First-principles data

Crystal, Space group, Functional, Result
orthorhombic InS, -, PET-OMAD-S (machine-learned potential), unit cell volume (8 atoms) 184.5 Å³
α-GeTe, -, PET-OMat-S (machine-learned potential), unit cell volume (hexagonal axes) 170.1 Å³; number of atoms in the cell 6; volume per atom 28.35 Å³
SnSi₃C₄, "P-43m, No. 215", PBEsol, unit cell volume 92.53 Å³; number of formula units Z 1
Re₄YSi₂, "P4₂/mnm, No. 136", r2SCAN, unit cell volume 223.4 Å³; number of formula units Z 2; volume per atom 15.96 Å³
Pd₅Gd₂Se₂S₆, "C222, No. 21", r2SCAN, unit cell volume (30 atoms) 605.4 Å³
LiPt5, P6/mmm, r2SCAN, unit cell volume (6 atoms) 105.1 Å³
ZnAg₃, "Pmmn, No. 59", r2SCAN, unit cell volume (8 atoms) 131.6 Å³
V₄Se₃S₅, "Cm, No. 8", r2SCAN+D3(BJ)-ATM, unit cell volume (24 atoms) 460.1 Å³
TaTiB4, P6/mmm, r2SCAN+rVV10, unit cell volume 52.58 Å³; number of formula units Z 1; volume per atom 8.763 Å³
Co₁₂NbTa₃, "Im-3m, No. 229", PBEsol, unit cell volume 369.0 Å³; number of formula units Z 2
TaTiW6, Cmmm, PBEsol, unit cell volume (16 atoms) 252.6 Å³
AgLi₂PS₄, "I-42m, No. 121", PBEsol, unit cell volume (Z = 2) 309.6 Å³
Ni₂NdSbO₆, "Pnma, No. 62", r2SCAN+U+rVV10, unit cell volume (80 atoms) 919.2 Å³; volume per atom 11.49 Å³
HgMgSe₂, "P2₁/m, No. 11", r2SCAN, unit cell volume 197.9 Å³; number of formula units Z 2
chalcopyrite ZnSiP2, I-42d, PBEsol, unit cell volume (Z = 4) 299.7 Å³
Ag₃ZnPt₄La₂, "C222, No. 21", SevenNet-l3i5 (machine-learned potential), unit cell volume 415.3 Å³; number of formula units Z 2
Sr₃BaSi₈, "R32, No. 155", r2SCAN+rVV10, unit cell volume (hexagonal axes) 851.2 Å³; number of formula units Z 3
AgNaCl₂, "P6₃mc, No. 186", r2SCAN+rVV10, unit cell volume 170.1 Å³; number of atoms in the cell 8
Cu₃SiBS₅, "P1, No. 1", r2SCAN+rVV10, unit cell volume (10 atoms) 158.5 Å³
GeMo₄S₈, "F-43m, No. 216", r2SCAN+rVV10, unit cell volume 923.5 Å³; number of formula units Z 4
Ta₂FeTe₆, "C2/m, No. 12", r2SCAN+rVV10, unit cell volume (72 atoms) 1949 Å³; volume per atom 27.07 Å³
Mg₂SeTe, "R3m, No. 160", HSE06, unit cell volume (hexagonal axes) 357.5 Å³; number of atoms in the cell 12; volume per atom 29.79 Å³
AlSc₂, "P6₃/mmc, No. 194", AM05, unit cell volume 124.9 Å³; number of formula units Z 2; volume per atom 20.82 Å³
CoSc₂, "I4/mcm, No. 140", HSE03, unit cell volume (Z = 4) 222.2 Å³